DFT results

Calculations on orthorhombic NbO$_8$Zr$_3$ (space group Pmm2) with MACE-MPA-0 (machine-learned potential) yield a cell volume V of 137.9 Å³ and a number of atoms in the cell of 12.
Calculations on MnP (space group P63/mmc) with PBEsol (remark: not the ground state) yield a conventional cell volume of 47.65 Å³, a number of atoms in the cell of 4 and a volume per atom of 11.91 Å³.
Calculations on tetragonal BaCaCl$_2$F$_2$ (space group P4mm) with SevenNet-0 (machine-learned potential) yield a conventional cell volume (6 atoms) of 125.1 Å³ and a volume per atom of 20.85 Å³.
Calculations on La2FeO4 (space group I4/mmm) with rMS-RPBEl yield a cell volume V (Z = 2) of 193.0 Å³.
Calculations on rhombohedral BiSb$_3$Te$_3$ (space group R$\bar{3}$m) with r2SCAN+rVV10 yield a volume of the unit cell (hexagonal axes) of 1383 Å³ and a number of formula units Z of 6.
Calculations on orthorhombic Ir$_2$Ni (space group Cmmm) with MACE-MPA-0 (machine-learned potential) yield a unit-cell volume (12 atoms) of 162.0 Å³.
Calculations on PdNiSi2 (space group P21/m) with LDA yield a cell volume V (Z = 2) of 103.8 Å³ and a volume per atom of 12.98 Å³.
With r2SCAN, we obtain for orthorhombic Ca$_2$MnP$_2$ (space group Ibam) a conventional cell volume (Z = 4) of 442.8 Å³.
With r2SCAN, we obtain for tetragonal Br$_2$Ca$_3$ClSb (space group P4/mmm) a unit cell volume of 221.8 Å³, a number of formula units Z of 1 and a volume per atom of 31.68 Å³.
Calculations on monoclinic MgPb$_2$S$_6$Zn$_3$ (space group Pm) with PET-OMat-S (machine-learned potential) yield a cell volume V (12 atoms) of 284.4 Å³.
Calculations on rhombohedral C$_3$Ge$_2$Sn$_5$ (space group R3m) with PBEsol yield a cell volume V (hexagonal axes) of 614.6 Å³, a number of atoms in the cell of 30 and a volume per atom of 20.49 Å³.
Calculations on tetragonal HfO$_6$Pb$_2$Ru (space group I4/m) with PBEsol yield a conventional cell volume (20 atoms) of 258.0 Å³.
Calculations on Sn3SbSe6 (space group P21/m) with r2SCAN+rVV10 yield a cell volume V (20 atoms) of 546.0 Å³.
Calculations on Cu3Au-type Cu$_3$Pd with WC yield a unit cell volume of 49.48 Å³ and a number of atoms in the cell of 4.
With PBE, we obtain for monoclinic BK$_3$S$_3$ (space group P2$_1$/m) a volume of the unit cell (Z = 2) of 389.3 Å³.
With PET-MAD-S 1.6 (machine-learned potential), we obtain for tetragonal Mo$_5$V$_4$ (space group I4/mmm) a volume of the unit cell (Z = 2) of 263.6 Å³ and a volume per atom of 14.65 Å³.